First-principles data

Formula & Space group & Functional & Remark & Result \\
\hline
film of PtTa on HfSiO$_4$ & - & DFT-r2SCAN & a learned potential made the glass & vacuum work function of the separated metal slab 4.246 eV; ideal work of separation with unrelaxed surfaces 1.557 J m⁻² \\
LiNiGaF$_6$ & P4$_2$nm, no. 102 & r2SCAN+U & - & Ni 3d orbital occupancy per atom 8.1; Ni 3d-band center vs. VBM (occupied states) -1.33 eV; Ga 4s orbital occupancy per atom 0.4; Ga 4s-band center vs. VBM (occupied states) -6.16 eV; Ga 4p orbital occupancy per atom 0.5; Ga 4p-band center vs. VBM (occupied states) -4.18 eV \\
Ta2VFe5B2 & P4/mbm & DFT-r2SCAN & - & nearest-neighbour Fe–B distance 2.08 angstrom; nearest-neighbour V–Fe distance 2.44 angstrom; nearest-neighbour Ta–B distance 2.47 angstrom \\
Na$_3$MoH$_8$ & I-42m, no. 121 & DFT-r2SCAN & - & volume per atom 10.4 Å3/atom \\